When Cl6 Eu1 K2 Na1 (space group R3̄m, no. 166) is calculated with DFT-HSE06, the calculated E_g is 2.56 eV. When In4AlSb5 (space group I-4m2) is calculated with LAK (remark: doubtful: it includes the strain energy of another functional's geometry), the ΔE_f is -0.28 eV atom⁻¹. We ran r2SCAN+rVV10 on amorphous germanium-antimony-selenium-sulfur (10 at.% Ge, 28 at.% Sb, 52 at.% Se and 10 at.% S) (remark: a learned potential made the glass) and found that its harmonic specific heat at 100 K is 0.206 J/(g K), its harmonic specific heat at 150 K is 0.243 J/(g K), its harmonic specific heat at 200 K is 0.261 J/(g K), its harmonic specific heat at 250 K is 0.271 J/(g K), its harmonic specific heat at 300 K is 0.277 J/(g K) and its harmonic specific heat at 400 K is 0.283 J/(g K). When RbBiF4 (space group Ama2) is calculated with a switching path (energies and Berry phases in r2SCAN), the theoretical polarization switching field is 14.8 MV/cm. We ran rigid-ion Morse (force field) on Ba2 Ge1 O6 Ti1 (space group P4/mmm, no. 123) (remark: without LO-TO splitting) and found that its highest optical phonon frequency at Γ is 683 1/cm. When C1 Ga2 Ti6 (space group P4/mmm, no. 123) (ε_[001] = -1%, uniaxial) is calculated with DFT-r2SCAN, the lowest ω_opt(Γ) (< 0 if imaginary) is 142.1 1/cm. When Si substituting for Ga in ordered GaSb₀.₅As₀.₅ (space group I4̄2d, no. 122) (in the growth environment that most promotes this defect) is calculated with r2SCAN+rVV10 with HSE06 band edges, the defect formation energy of the +1 charge state for E_F at the valence band edge is 0.19 eV, the defect formation energy of the 0 charge state for E_F at the valence band edge is 1.25 eV and the defect formation energy of the -1 charge state for E_F at the valence band edge is 2.83 eV. We ran r2SCAN+rVV10 on Co₂AlSi₂(011̄1) [P3̄m1] on top of Ga₂O₃(100) [C2/m] and found that its minimum atom–atom distance between film and substrate is 1.76 Å and its interfacial dipole energy is 0.783 eV. When B substituting for Si neighboring an O antisite on the N site in sinoite (Si₂N₂O) is calculated with DFT-r2SCAN, the E_bind (B_Si⁻¹ + O_N⁺¹ → (B_Si–O_N)⁰, positive means attraction) is 2.02 eV and the E_bind (B_Si⁻¹ + O_N⁻¹ → (B_Si–O_N)⁻², positive means attraction) is -0.37 eV. When interstitial H in Ca1 Ge2 O5 (space group P1̄, no. 2) (in the growth environment that most promotes this defect) is calculated with r2SCAN with HSE06 band edges, the formation energy with the Fermi level at midgap is 0.33 eV. When Zr2ZnN (space group P63/mmc) is calculated with DFT-r2SCAN, the zirconium electric field gradient (V_zz) is 4.22 ×10²¹ V/m², the (V_xx − V_yy)/V_zz at the Zr site is 0.00, the abs(C_Q) for Zr is 18.0 MHz, the highest Zr NQR frequency is 5.39 MHz, the zinc electric field gradient (V_zz) is -11.7 ×10²¹ V/m² and the (V_xx − V_yy)/V_zz at the Zn site is 0.00. We ran r2SCAN with HSE06 band edges on a missing Rb atom in H2 O3 P1 Rb1 (space group P2₁/c, no. 14) (4e Wyckoff site, (x, y, z) = (0.4, 0.24, 0.49)) (remark: further charges may be stable) and found that its ZPL position for electron capture by a center of charge 0 is 5.71 eV, its relaxation energy E_rel (electron capture, initial charge 0) is 1.68 eV, its average phonon energy for electron capture in charge state 0 is 91 meV, its classical electron capture barrier ΔE_b (initial charge 0) is 2.42 eV, its emission peak energy for radiative electron capture in charge state 0 is 4.03 eV and its FWHM at 300 K of the luminescence from electron capture by a centre of charge 0 is 0.95 eV.